Simulation summary

hexagonal Al2InGaO6 in No. 187 | MACE-MPA-0 (machine-learned potential) | conventional cell volume: 112.2 Å³ | number of formula units Z: 1 | volume per atom: 11.22 Å³
Sc2ZrPdCu2Al3 in Amm2 | AM05 | conventional cell volume (Z = 2): 300.6 Å³ | volume per atom: 16.70 Å³
SbTe in Fm-3m | r2SCAN+rVV10 | conventional cell volume (Z = 4): 246.1 Å³
rhombohedral AuIn2Sn2Sb in No. 166 | PET-OMAD-S (machine-learned potential) | conventional cell volume (hexagonal axes, Z = 3): 450.1 Å³
monoclinic Y2AlGaO6 in No. 14 | r2SCAN | conventional cell volume: 212.1 Å³ | number of formula units Z: 2
tetragonal Ca2Cu4Si3P in No. 99 | r2SCAN | conventional cell volume (Z = 1): 158.3 Å³
orthorhombic Li2ZnS2 in No. 43 | r2SCAN | conventional cell volume: 702.4 Å³ | number of atoms in the cell: 40
orthorhombic Cs2AgBaBr5 in No. 36 | r2SCAN+rVV10 | conventional cell volume (Z = 4): 1372 Å³
trigonal CoPdAu2In in No. 156 | PBEsol | conventional cell volume: 87.71 Å³ | number of formula units Z: 1
monoclinic AgMg3(CO3)4 in No. 5 | r2SCAN | conventional cell volume: 404.0 Å³ | number of atoms in the cell: 40
orthorhombic TiMo in No. 65 | SevenNet-l3i5 (machine-learned potential) | conventional cell volume: 64.38 Å³ | number of formula units Z: 2
trigonal ordered GaSe0.25S0.75 in No. 156 | r2SCAN+D3(BJ) | conventional cell volume: 178.8 Å³ | number of atoms in the cell: 8